{"compound": "ordered Ba0.5Ca0.5Pt2", "space_group": "F-43m, #216", "method": "r2SCAN meta-GGA", "N_5d(EF) of Ba in states/(eV·Ba atom)": 0.67, "N_3d(EF) of Ca in states/(eV·Ca atom)": 0.26, "N_5d(EF) of Pt in states/(eV·Pt atom)": 0.57}
{"compound": "intermetallic Sc3Ir2Ga4", "space_group": "C2/m, #12", "method": "r2SCAN meta-GGA", "N_3d(EF) of Sc in states/(eV·Sc atom)": 0.54, "N_5d(EF) of Ir in states/(eV·Ir atom)": 0.38, "N_4s(EF) of Ga in states/(eV·Ga atom)": 0.027, "N_4p(EF) of Ga in states/(eV·Ga atom)": 0.30}
{"compound": "cesium thallium oxide Cs9Tl4O3", "space_group": "I23, #197", "method": "r2SCAN meta-GGA", "N_6s(EF) of Tl in states/(eV·Tl atom)": 0.002, "N_6p(EF) of Tl in states/(eV·Tl atom)": 1.19, "N_2p(EF) of O in states/(eV·O atom)": 0.059}
{"compound": "protactinium manganese iron phosphide PaMnFeP2", "space_group": "I-4m2, #119", "method": "r2SCAN meta-GGA", "N_6d(EF) of Pa in states/(eV·Pa atom)": 0.21, "N_5f(EF) of Pa in states/(eV·Pa atom)": 1.03, "N_3d(EF) of Mn in states/(eV·Mn atom)": 0.35, "N_3d(EF) of Fe in states/(eV·Fe atom)": 0.24, "N_3p(EF) of P in states/(eV·P atom)": 0.051}
{"compound": "intermetallic Ba2In4Ga3Al", "space_group": "P-4m2, #115", "method": "r2SCAN meta-GGA", "N_5d(EF) of Ba in states/(eV·Ba atom)": 0.18, "N_5s(EF) of In in states/(eV·In atom)": 0.048, "N_5p(EF) of In in states/(eV·In atom)": 0.18, "N_4s(EF) of Ga in states/(eV·Ga atom)": 0.033, "N_4p(EF) of Ga in states/(eV·Ga atom)": 0.21, "N_3p(EF) of Al in states/(eV·Al atom)": 0.17}
{"compound": "ordered Hg0.8Zn0.2Te", "space_group": "R3m, #160", "method": "r2SCAN+rVV10", "N_5d(EF) of Hg in states/(eV·Hg atom)": 0.001, "N_3d(EF) of Zn in states/(eV·Zn atom)": 0.00, "N_5s(EF) of Te in states/(eV·Te atom)": 0.00, "N_5p(EF) of Te in states/(eV·Te atom)": 0.005}
{"compound": "FeNbS5", "space_group": "P21/m", "method": "r2SCAN+rVV10", "N_3d(EF) of Fe in states/(eV·Fe atom)": 0.21, "N_4d(EF) of Nb in states/(eV·Nb atom)": 0.50, "N_3p(EF) of S in states/(eV·S atom)": 0.14}
{"compound": "Remeika phase Co4Yb3Ge13", "method": "r2SCAN meta-GGA", "N_5d(EF) of Yb in states/(eV·Yb atom)": 0.26, "N_4f(EF) of Yb in states/(eV·Yb atom)": 1.08, "N_3d(EF) of Co in states/(eV·Co atom)": 0.55, "N_4s(EF) of Ge in states/(eV·Ge atom)": 0.071, "N_4p(EF) of Ge in states/(eV·Ge atom)": 0.33}
{"compound": "intermetallic Sc3ZrBi2", "space_group": "P-4m2, #115", "method": "r2SCAN meta-GGA", "N_3d(EF) of Sc in states/(eV·Sc atom)": 1.11, "N_4d(EF) of Zr in states/(eV·Zr atom)": 1.15, "N_6s(EF) of Bi in states/(eV·Bi atom)": 0.005, "N_6p(EF) of Bi in states/(eV·Bi atom)": 0.052}
{"compound": "TiTaB2", "space_group": "Amm2", "method": "r2SCAN meta-GGA", "N_3d(EF) of Ti in states/(eV·Ti atom)": 0.72, "N_5d(EF) of Ta in states/(eV·Ta atom)": 0.54, "N_2p(EF) of B in states/(eV·B atom)": 0.071}
{"compound": "sodium lithium fluoride NaLi4F6", "space_group": "Cmcm, #63", "method": "r2SCAN meta-GGA", "N_2p(EF) of F in states/(eV·F atom)": 0.84}
{"compound": "intermetallic Ca2NiIrZn", "space_group": "Imm2, #44", "method": "r2SCAN meta-GGA", "N_3d(EF) of Ca in states/(eV·Ca atom)": 0.19, "N_3d(EF) of Ni in states/(eV·Ni atom)": 0.44, "N_5d(EF) of Ir in states/(eV·Ir atom)": 0.40, "N_3d(EF) of Zn in states/(eV·Zn atom)": 0.012}
{"compound": "intermetallic V3Mn8In", "space_group": "P3m1, #156", "method": "r2SCAN meta-GGA", "N_3d(EF) of V in states/(eV·V atom)": 1.00, "N_3d(EF) of Mn in states/(eV·Mn atom)": 0.53, "N_5s(EF) of In in states/(eV·In atom)": 0.029, "N_5p(EF) of In in states/(eV·In atom)": 0.24}
{"compound": "intermetallic CaLa2CoSn", "space_group": "P4/mmm, #123", "method": "r2SCAN meta-GGA", "N_3d(EF) of Ca in states/(eV·Ca atom)": 0.25, "N_5d(EF) of La in states/(eV·La atom)": 0.61, "N_4f(EF) of La in states/(eV·La atom)": 0.098, "N_3d(EF) of Co in states/(eV·Co atom)": 0.19, "N_5s(EF) of Sn in states/(eV·Sn atom)": 0.008, "N_5p(EF) of Sn in states/(eV·Sn atom)": 0.39}
{"compound": "intermetallic LaNi2In3", "space_group": "P6/mmm, #191", "method": "r2SCAN meta-GGA", "N_5d(EF) of La in states/(eV·La atom)": 0.57, "N_4f(EF) of La in states/(eV·La atom)": 0.056, "N_3d(EF) of Ni in states/(eV·Ni atom)": 0.38, "N_5s(EF) of In in states/(eV·In atom)": 0.037, "N_5p(EF) of In in states/(eV·In atom)": 0.23}
{"compound": "intermetallic TbPt4In", "space_group": "F-43m, #216", "method": "r2SCAN meta-GGA", "N_5d(EF) of Tb in states/(eV·Tb atom)": 0.33, "N_5d(EF) of Pt in states/(eV·Pt atom)": 0.45, "N_5s(EF) of In in states/(eV·In atom)": 0.055, "N_5p(EF) of In in states/(eV·In atom)": 0.62}
{"compound": "Ba7FeB6O18", "space_group": "R-3, #148", "method": "r2SCAN+U", "N_5d(EF) of Ba in states/(eV·Ba atom)": 0.044, "N_3d(EF) of Fe in states/(eV·Fe atom)": 0.29, "N_2p(EF) of B in states/(eV·B atom)": 0.003, "N_2p(EF) of O in states/(eV·O atom)": 0.62}
{"compound": "lanthanum silver gold silicide LaAgAuSi2", "space_group": "I-4m2, #119", "method": "r2SCAN meta-GGA", "N_5d(EF) of La in states/(eV·La atom)": 0.38, "N_4f(EF) of La in states/(eV·La atom)": 0.084, "N_4d(EF) of Ag in states/(eV·Ag atom)": 0.060, "N_5d(EF) of Au in states/(eV·Au atom)": 0.073, "N_3p(EF) of Si in states/(eV·Si atom)": 0.25}
{"compound": "intermetallic Ag6Zn5Sn", "space_group": "P2/m, #10", "method": "r2SCAN meta-GGA", "N_4d(EF) of Ag in states/(eV·Ag atom)": 0.041, "N_3d(EF) of Zn in states/(eV·Zn atom)": 0.004, "N_5s(EF) of Sn in states/(eV·Sn atom)": 0.098, "N_5p(EF) of Sn in states/(eV·Sn atom)": 0.39}
{"compound": "praseodymium nickel silicide PrNi9Si2", "space_group": "I41/amd, #141", "method": "r2SCAN meta-GGA", "N_5d(EF) of Pr in states/(eV·Pr atom)": 0.28, "N_3d(EF) of Ni in states/(eV·Ni atom)": 0.61, "N_3p(EF) of Si in states/(eV·Si atom)": 0.17}
{"compound": "intermetallic NbV4Sn", "space_group": "F-43m, #216", "method": "r2SCAN meta-GGA", "N_4d(EF) of Nb in states/(eV·Nb atom)": 1.46, "N_3d(EF) of V in states/(eV·V atom)": 1.52, "N_5s(EF) of Sn in states/(eV·Sn atom)": 0.010, "N_5p(EF) of Sn in states/(eV·Sn atom)": 0.16}
{"compound": "Co5Pt6Cu", "space_group": "Cmmm", "method": "r2SCAN meta-GGA", "N_3d(EF) of Co in states/(eV·Co atom)": 0.92, "N_5d(EF) of Pt in states/(eV·Pt atom)": 0.34, "N_3d(EF) of Cu in states/(eV·Cu atom)": 0.24}
{"compound": "palladium gallium silicide Pd4GaSi", "space_group": "Pnma, #62", "method": "r2SCAN meta-GGA", "N_4d(EF) of Pd in states/(eV·Pd atom)": 0.19, "N_4s(EF) of Ga in states/(eV·Ga atom)": 0.081, "N_4p(EF) of Ga in states/(eV·Ga atom)": 0.34, "N_3p(EF) of Si in states/(eV·Si atom)": 0.37}
{"compound": "Mg3Ag2Al7", "space_group": "R-3m", "method": "r2SCAN meta-GGA", "N_4d(EF) of Ag in states/(eV·Ag atom)": 0.051, "N_3p(EF) of Al in states/(eV·Al atom)": 0.28}
{"compound": "intermetallic Ca2Rh2ZnAl", "space_group": "Ibam, #72", "method": "r2SCAN meta-GGA", "N_3d(EF) of Ca in states/(eV·Ca atom)": 0.30, "N_4d(EF) of Rh in states/(eV·Rh atom)": 0.33, "N_3d(EF) of Zn in states/(eV·Zn atom)": 0.010, "N_3p(EF) of Al in states/(eV·Al atom)": 0.36}
{"compound": "calcium iridium oxide Ca2Ir3O8", "space_group": "R-3m, #166", "method": "r2SCAN meta-GGA", "N_3d(EF) of Ca in states/(eV·Ca atom)": 0.014, "N_5d(EF) of Ir in states/(eV·Ir atom)": 0.58, "N_2p(EF) of O in states/(eV·O atom)": 0.13}
{"compound": "Sr2Ni5Cu5", "space_group": "Pmmm", "method": "r2SCAN meta-GGA", "N_4d(EF) of Sr in states/(eV·Sr atom)": 0.12, "N_3d(EF) of Ni in states/(eV·Ni atom)": 0.75, "N_3d(EF) of Cu in states/(eV·Cu atom)": 0.098}
{"compound": "V2NiRh3", "space_group": "Cmmm", "method": "r2SCAN meta-GGA", "N_3d(EF) of V in states/(eV·V atom)": 0.98, "N_3d(EF) of Ni in states/(eV·Ni atom)": 0.70, "N_4d(EF) of Rh in states/(eV·Rh atom)": 0.44}
{"compound": "yttrium cobalt boride YCoB4", "space_group": "Pbam, #55", "method": "r2SCAN meta-GGA", "N_4d(EF) of Y in states/(eV·Y atom)": 0.089, "N_3d(EF) of Co in states/(eV·Co atom)": 0.17, "N_2p(EF) of B in states/(eV·B atom)": 0.029}
{"compound": "terbium nickel germanide TbNi5Ge3", "space_group": "Pnma, #62", "method": "r2SCAN meta-GGA", "N_5d(EF) of Tb in states/(eV·Tb atom)": 0.52, "N_3d(EF) of Ni in states/(eV·Ni atom)": 0.48, "N_4s(EF) of Ge in states/(eV·Ge atom)": 0.021, "N_4p(EF) of Ge in states/(eV·Ge atom)": 0.30}
{"compound": "BaPtIn2Ge", "space_group": "I4mm", "method": "r2SCAN meta-GGA", "N_5d(EF) of Ba in states/(eV·Ba atom)": 0.40, "N_5d(EF) of Pt in states/(eV·Pt atom)": 0.24, "N_5s(EF) of In in states/(eV·In atom)": 0.097, "N_5p(EF) of In in states/(eV·In atom)": 0.33, "N_4s(EF) of Ge in states/(eV·Ge atom)": 0.029, "N_4p(EF) of Ge in states/(eV·Ge atom)": 0.40}
{"compound": "La2Pd4GeSb3", "space_group": "P-4m2", "method": "r2SCAN meta-GGA", "N_5p(EF) of Sb in states/(eV·Sb atom)": 0.37}